{"compound": "ZrBiSe", "space_group": "Immm", "method": "DFT (r2SCAN)", "volume of the conventional unit cell [Å³]": 300.9, "number of atoms in the cell": 12}
{"compound": "Cd2 Hg3 Sn1 Te6", "space_group": "Cm, monoclinic", "method": "DFT (r2SCAN)", "volume of the conventional unit cell (24 atoms) [Å³]": 692.4}
{"compound": "HgZn4S2Se3", "space_group": "R3m", "method": "DFT (LDA)", "volume of the conventional unit cell (hexagonal axes) [Å³]": 651.3, "number of atoms in the cell": 30}
{"compound": "Ir1 Mg4", "space_group": "I4/m, tetragonal", "method": "DFT (r2SCAN)", "volume of the conventional unit cell (10 atoms) [Å³]": 178.0, "volume per atom [Å³]": 17.80}
{"compound": "Heusler Co₂HfSn", "space_group": "Fm3̄m, cubic", "method": "DFT (r2SCAN)", "volume of the conventional unit cell [Å³]": 240.8, "number of atoms in the cell": 16}
{"compound": "NbRuCu", "space_group": "I4mm", "method": "DFT-PBEsol", "volume of the conventional unit cell [Å³]": 85.72, "number of atoms in the cell": 6}
{"compound": "rhombohedral antimony telluride", "space_group": "R3̄m, rhombohedral", "method": "BEEF-vdW", "volume of the conventional unit cell (hexagonal axes, 15 atoms) [Å³]": 523.1}
{"compound": "In1 Se3 Y1", "space_group": "P3m1, trigonal", "method": "r2SCAN+rVV10", "volume of the conventional unit cell [Å³]": 143.7, "number of formula units Z": 1}
{"compound": "Cu3 Fe2 Ni3 Pt2", "space_group": "Pm, monoclinic", "method": "EAM (force field)", "volume of the conventional unit cell (10 atoms) [Å³]": 119.6, "volume per atom [Å³]": 11.96}
{"compound": "Sc2AlN3", "space_group": "P4/mmm", "method": "DFT (r2SCAN)", "volume of the conventional unit cell (Z = 2) [Å³]": 125.9, "volume per atom [Å³]": 10.49}
{"compound": "Cl1 I1 Mo1 O2", "space_group": "Cc, monoclinic", "method": "r2SCAN+rVV10", "volume of the conventional unit cell (20 atoms) [Å³]": 453.4}
{"compound": "Mg2Cd4S2TeSe3", "space_group": "C2", "method": "DFT-PBEsol", "volume of the conventional unit cell [Å³]": 523.1, "number of formula units Z": 2, "volume per atom [Å³]": 21.79}
{"compound": "Hf1 Ni1 Ru1 Si2", "space_group": "I4̄m2, tetragonal", "method": "r2SCAN+rVV10", "volume of the conventional unit cell [Å³]": 141.6, "number of atoms in the cell": 10}
{"compound": "Cu4 N12 O1 P6", "space_group": "I4̄3m, cubic", "method": "DFT (r2SCAN)", "volume of the conventional unit cell [Å³]": 508.5, "number of formula units Z": 2}
{"compound": "Ba1 Hf1 O6 Sr1 Ti1", "space_group": "F4̄3m, cubic", "method": "DFT-PBEsol", "volume of the conventional unit cell (40 atoms) [Å³]": 522.1}
{"compound": "L12 Fe₃Ni", "method": "EAM (force field)", "volume of the conventional unit cell [Å³]": 42.22, "number of formula units Z": 1}